{"compound": "CuHgSeBr", "space_group": "Pmma", "system": "vacant Hg site (Va(Hg)), site 2f at 0.25 0.5 0.72, in equilibrium with the phases into which the crystal would decompose", "method": "r2SCAN+rVV10 with HSE06 band edges", "remark": "further charges may be stable", "formation energy (E_F = E_g/2) [eV]": 1.07}
{"compound": "(010) Pb5CdS6 surface", "space_group": "C2/m", "system": "6.2 Å film", "method": "DFT (LDA)", "remark": "doubtful", "electron work function [eV]": 4.61}
{"compound": "C4H7ClN2Na2O4S", "space_group": "Imma", "system": "N vacancy, in equilibrium with the phases into which the crystal would decompose", "method": "r2SCAN+rVV10 with HSE06 band edges", "formation energy (E_F = E_g/2) [eV]": 3.05}
{"compound": "amorphous hafnium tantalum aluminum oxide (Hf0.57Ta0.22Al0.21O2.005)", "method": "DFT (r2SCAN)", "remark": "a learned potential made the glass", "static relative permittivity ε_r": 17.371}
{"compound": "TbFe2Zn20", "space_group": "Fd-3m", "method": "DFT (r2SCAN)", "heat of formation [eV atom⁻¹]": -0.11}
{"compound": "barium ruthenium trioxide (BaRuO3)", "space_group": "P3m1", "method": "DFT (r2SCAN)", "remark": "elastically unstable", "stiffness coefficient c11 [GPa]": 130, "stiffness coefficient c12 [GPa]": 47.4, "stiffness coefficient c13 [GPa]": 12.5, "stiffness coefficient c33 [GPa]": 243, "stiffness coefficient c44 [GPa]": -0.6, "stiffness coefficient c14 [GPa]": -1.3}
{"compound": "Zn2Sn2P2BiSb", "space_group": "P1", "method": "DFT (PBEsol)", "transverse sound velocity v_t of the polycrystalline aggregate [km/s]": 2.195, "Debye temperature from elastic constants [K]": 243.2}
{"compound": "ZnMnScS4", "space_group": "Imma", "method": "DFT (r2SCAN)", "remark": "elastically unstable", "stiffness coefficient c11 [GPa]": 137, "stiffness coefficient c12 [GPa]": 45.1, "stiffness coefficient c13 [GPa]": 64.5, "stiffness coefficient c22 [GPa]": 133, "stiffness coefficient c23 [GPa]": 67.1, "stiffness coefficient c33 [GPa]": 109}
{"compound": "Mn2Cr3O12", "space_group": "P2_1/c", "method": "hybrid DFT (HSE06)", "theoretical VBM–CBM gap [eV]": 2.38}
{"compound": "Fe9O10", "space_group": "P-1", "method": "spin-polarised G0W0@HSE06 (with PBEsol+U's spin-orbit coupling added)", "energy separation between spin-up and spin-down conduction band minima from one-shot GW on HSE06 with spin-orbit interaction [eV]": 0.91, "G0W0(HSE06) quasiparticle gap including SOC [eV]": 1.61, "E(lowest empty d) − E_CBM (G₀W₀/HSE06 + SOC) [eV]": 0.00}
{"compound": "Ga2TeSe4", "space_group": "I4/m", "system": "at 300 K", "method": "r2SCAN+rVV10", "third-order anharmonic force in classically sampled thermal configurations as a percent of the harmonic force": 17, "four-phonon share of heat-carrying phonon scattering in per cent": 7, "tunnelling contribution as a percentage of thermal conductivity": 1}
{"compound": "BaSiO3", "space_group": "R-3m", "system": "electrons", "method": "HSE06 + spin-orbit coupling", "maximum PF/τ at 300 K [×10¹⁰ W/(m K² s)]": 2.8, "maximum PF/τ at 600 K [×10¹⁰ W/(m K² s)]": 8.1, "maximum PF/τ at 900 K [×10¹⁰ W/(m K² s)]": 15}